Simulation summary

Q: What does HSE06 + SOC give for holes in K$_{3}$BP$_{2}$ (C2/c)?
A: The (PF/τ)_max (300 K) is 10 ×10¹⁰ W/(m K² s), the (PF/τ)_max (600 K) is 22 ×10¹⁰ W/(m K² s) and the (PF/τ)_max (900 K) is 28 ×10¹⁰ W/(m K² s).

Q: What does r²SCAN + SOC give for n-type conduction in carlfriesite (CaTe$_{3}$O$_{8}$)?
A: The (PF/τ)_max (300 K) is 16 ×10¹⁰ W/(m K² s), the (PF/τ)_max (600 K) is 35 ×10¹⁰ W/(m K² s) and the (PF/τ)_max (900 K) is 49 ×10¹⁰ W/(m K² s).

Q: What does r²SCAN + SOC give for holes in BaZrN$_{2}$ (P4/nmm)?
A: The (PF/τ)_max (300 K) is 23 ×10¹⁰ W/(m K² s), the (PF/τ)_max (600 K) is 62 ×10¹⁰ W/(m K² s) and the (PF/τ)_max (900 K) is 96 ×10¹⁰ W/(m K² s).

Q: What does HSE06 + SOC give for n-type conduction in Ga$_{2}$TiO$_{5}$ (C2/c)?
A: The (PF/τ)_max (300 K) is 12 ×10¹⁰ W/(m K² s), the (PF/τ)_max (600 K) is 22 ×10¹⁰ W/(m K² s) and the (PF/τ)_max (900 K) is 29 ×10¹⁰ W/(m K² s).

Q: What does HSE06 + SOC give for holes in Hf$_{3}$ZrO$_{8}$ (P$\bar{1}$)?
A: The (PF/τ)_max (300 K) is 15 ×10¹⁰ W/(m K² s), the (PF/τ)_max (600 K) is 30 ×10¹⁰ W/(m K² s) and the (PF/τ)_max (900 K) is 41 ×10¹⁰ W/(m K² s).

Task: estimate the HSE06 + SOC result for electrons in CaC2-III (C2/m).
Answer: (PF/τ)_max (300 K) 7.6 ×10¹⁰ W/(m K² s), (PF/τ)_max (600 K) 21 ×10¹⁰ W/(m K² s) and (PF/τ)_max (900 K) 38 ×10¹⁰ W/(m K² s)

Q: What does r²SCAN + SOC give for n-type conduction in Ag$_{2}$CdGeTe$_{2}$Se$_{2}$ (C2) (remark: The undoped crystal's own electrons and holes change the coefficient by 10 μV/K or more up to 10¹⁸ per cm³ at 600 K and up to 10¹⁹ at 900 K, and the second set's often at heavier doping and lower temperature too. Those values hang on the gap, and on giving electrons and holes the same relaxation time. r2SCAN usually makes a gap too narrow. HSE06 gives these bands a gap of 0.67 eV)?
A: The peak thermoelectric power factor per relaxation time at 300 K for a thermopower magnitude of 100 μV/K or more is 0.96 ×10¹⁰ W/(m K² s) and the peak thermoelectric power factor per relaxation time at 600 K for a thermopower magnitude of 100 μV/K or more is 3.7 ×10¹⁰ W/(m K² s).

Task: estimate the r²SCAN + SOC result for n-type conduction in AlZrSbO$_{6}$ (P4$_{2}$nm).
Answer: peak thermoelectric power factor per relaxation time at 600 K for a thermopower magnitude of 100 μV/K or more 15 ×10¹⁰ W/(m K² s)

Task: estimate the r²SCAN + SOC result for holes in Ag$_{2}$In$_{2}$SeS$_{3}$ (C2) (remark: The undoped crystal's own electrons and holes change the coefficient by 10 μV/K or more up to 10¹⁹ per cm³ at 900 K, and the second set's often at heavier doping and lower temperature too. Those values hang on the gap, and on giving electrons and holes the same relaxation time. r2SCAN usually makes a gap too narrow. HSE06 gives these bands a gap of 1.36 eV).
Answer: (PF/τ)_max (300 K) 10 ×10¹⁰ W/(m K² s), (PF/τ)_max (600 K) 30 ×10¹⁰ W/(m K² s) and (PF/τ)_max (900 K) 46 ×10¹⁰ W/(m K² s)

Task: estimate the r²SCAN + SOC result for holes in Ca$_{2}$ZrTiGe$_{2}$O$_{10}$ (P$\bar{1}$).
Answer: (PF/τ)_max (300 K) 11 ×10¹⁰ W/(m K² s), (PF/τ)_max (600 K) 24 ×10¹⁰ W/(m K² s) and (PF/τ)_max (900 K) 29 ×10¹⁰ W/(m K² s)

Q: What does HSE06 + SOC give for n-type conduction in Ba$_{3}$Ti$_{3}$O$_{6}$(BO$_{3}$)$_{2}$ (P$\bar{6}$2m)?
A: The (PF/τ)_max (300 K) is 7.0 ×10¹⁰ W/(m K² s), the (PF/τ)_max (600 K) is 15 ×10¹⁰ W/(m K² s) and the (PF/τ)_max (900 K) is 20 ×10¹⁰ W/(m K² s).

Q: What does HSE06 + SOC give for holes in B-vanadium(V) oxide (C2/c)?
A: The (PF/τ)_max (300 K) is 8.6 ×10¹⁰ W/(m K² s), the (PF/τ)_max (600 K) is 25 ×10¹⁰ W/(m K² s) and the (PF/τ)_max (900 K) is 42 ×10¹⁰ W/(m K² s).

Q: What does HSE06 + SOC give for n-type conduction in SrPdF$_{6}$ (R$\bar{3}$) (remark: The electrons are so heavy that they may hop rather than move in bands, which the calculation assumes)?
A: The (PF/τ)_max (300 K) is 16 ×10¹⁰ W/(m K² s), the (PF/τ)_max (600 K) is 16 ×10¹⁰ W/(m K² s) and the (PF/τ)_max (900 K) is 13 ×10¹⁰ W/(m K² s).

Task: estimate the HSE06 + SOC result for n-type conduction in rutile zinc difluoride.
Answer: (PF/τ)_max (300 K) 2.8 ×10¹⁰ W/(m K² s), (PF/τ)_max (600 K) 7.9 ×10¹⁰ W/(m K² s) and (PF/τ)_max (900 K) 14 ×10¹⁰ W/(m K² s)

Q: What does HSE06 + SOC give for holes in SnICl (Pnma)?
A: The (PF/τ)_max (300 K) is 19 ×10¹⁰ W/(m K² s), the (PF/τ)_max (600 K) is 37 ×10¹⁰ W/(m K² s) and the (PF/τ)_max (900 K) is 45 ×10¹⁰ W/(m K² s).

Task: estimate the r²SCAN + SOC result for holes in TlVO$_{2}$(SO$_{4}$)·3H$_{2}$O (P2$_{1}$) (remark: The holes are so heavy that they may hop rather than move in bands, which the calculation assumes).
Answer: (PF/τ)_max (300 K) 7.7 ×10¹⁰ W/(m K² s), (PF/τ)_max (600 K) 6.5 ×10¹⁰ W/(m K² s) and (PF/τ)_max (900 K) 5.0 ×10¹⁰ W/(m K² s)